HISS+SOC run on stannite-type CuZn₂GaSe₄ finished: volume of the unit cell (16 atoms) = 356.4 Å³, volume per atom = 22.27 Å³
DFT (r2SCAN) run on ScRh₄Ge₂ (Pnma, no. 62) finished: unit cell volume = 415.0 Å³, number of atoms in the cell = 28, volume per atom = 14.82 Å³
PET-OMat-S (machine-learned potential) run on InB₅P₆ (R3, no. 146) finished: cell volume (hexagonal axes, 36 atoms) = 493.3 Å³, volume per atom = 13.70 Å³
DFT (r2SCAN) run on ZnGa₂SiN₄ (I4̄2m, no. 121) finished: cell volume V = 172.5 Å³, number of atoms in the cell = 16
SCAN run on scandium monosulfide (ScS) (P6₃/mmc, no. 194) finished: conventional cell volume (4 atoms) = 72.11 Å³
DFT (PBEsol) run on Hg₂Zn₃Te₅ (I4̄m2, no. 119) finished: unit cell volume = 609.8 Å³, number of atoms in the cell = 20
DFT (PBEsol) run on In₄SbP₃ (P4̄3m, no. 215) finished: unit cell volume = 220.5 Å³, number of atoms in the cell = 8
PET-OMat-S (machine-learned potential) run on Ba₃PtAu₈ (R3̄m, no. 166) finished: volume of the conventional unit cell (hexagonal axes) = 851.3 Å³, number of formula units Z = 3
CHGNet 0.3.0 (machine-learned potential) run on MgCu₂O₃ (Cmc2₁, no. 36) finished: volume of the conventional unit cell = 278.5 Å³, number of formula units Z = 4
MS2 run on α-cesium lead iodide finished: unit cell volume (5 atoms) = 251.4 Å³, volume per atom = 50.28 Å³
SevenNet-0 (machine-learned potential) run on ScCuOS (R-3m) finished: conventional cell volume (hexagonal axes) = 332.4 Å³, number of atoms in the cell = 24, volume per atom = 13.85 Å³
PET-OMat-S (machine-learned potential) run on Fe₂PtCo (I4/mmm, no. 139) finished: cell volume (Z = 2) = 93.21 Å³
DFT (PBEsol) run on TiIr4Al3 (I4/mmm) finished: cell volume = 220.1 Å³, number of formula units Z = 2, volume per atom = 13.76 Å³
SevenNet-l3i5 (machine-learned potential) run on ZnHgSeTe (P3m1, no. 156) finished: unit cell volume (12 atoms) = 360.7 Å³
MACE-MPA-0 (machine-learned potential) run on WTiO₄ (P2₁/c, no. 14) finished: unit cell volume (12 atoms) = 138.6 Å³
DFT (r2SCAN) run on Ti₃FeAs₂ (P4̄m2, no. 115) finished: conventional cell volume = 91.02 Å³, number of atoms in the cell = 6
DFT (PBEsol) run on RuNiSi₄ (P4/mmm, no. 123) finished: cell volume (Z = 1) = 83.22 Å³, volume per atom = 13.87 Å³
r²SCAN+rVV10 run on CoIrCl₆ (C2/c, no. 15) finished: cell volume V = 669.4 Å³, number of atoms in the cell = 32, volume per atom = 20.92 Å³
DFT (r2SCAN) run on Cd₃Se₂Te (P3̄m1, no. 164) finished: unit cell volume (6 atoms) = 148.2 Å³
PET-OMat-S+D3(BJ) (machine-learned potential) run on Cd₅SeTe₄ (I4̄, no. 82) finished: cell volume = 668.3 Å³, number of atoms in the cell = 20, volume per atom = 33.41 Å³
PBE+D3 run on LaAlO3 (Imma) finished: unit cell volume (20 atoms) = 220.2 Å³
DFT (r2SCAN) run on YNiBiO (P4/nmm, no. 129) finished: cell volume = 151.5 Å³, number of formula units Z = 2, volume per atom = 18.94 Å³
DFT (PBE) run on Mg₂GeSiN₄ (Pc, no. 7) finished: unit cell volume = 182.9 Å³, number of atoms in the cell = 16, volume per atom = 11.43 Å³
WC run on SrAgBi (P6₃mc, no. 186) finished: cell volume V = 169.7 Å³, number of atoms in the cell = 6, volume per atom = 28.28 Å³
r²SCAN+rVV10 run on Zn2VO4 (P4122) finished: volume of the unit cell = 292.9 Å³, number of formula units Z = 4
DFT (r2SCAN) run on CuHg₂AlTeS₃ (P1, no. 1) finished: unit cell volume = 191.7 Å³, number of atoms in the cell = 8
BLYP run on ZrNbIr10 (C2/m) finished: unit cell volume = 381.5 Å³, number of atoms in the cell = 24, volume per atom = 15.89 Å³
DFT (r2SCAN) run on FeNi5Ga2 (I4/mmm) finished: unit cell volume = 182.1 Å³, number of atoms in the cell = 16
r²SCAN+rVV10 run on KGaGe₄Se₁₀ (I4̄, no. 82) finished: conventional cell volume (Z = 2) = 1121 Å³
EAM (force field) run on Cu₄Ag₂Al₉ (C2/m, no. 12) finished: unit cell volume (Z = 2) = 466.5 Å³
r²SCAN+rVV10 run on Hf₂PoBr₆ (C2/m, no. 12) finished: unit-cell volume = 1161 Å³, number of formula units Z = 4, volume per atom = 32.26 Å³
DFT (PBE) run on CsReC₂ (Fd3̄m, no. 227) finished: volume of the unit cell = 689.0 Å³, number of atoms in the cell = 32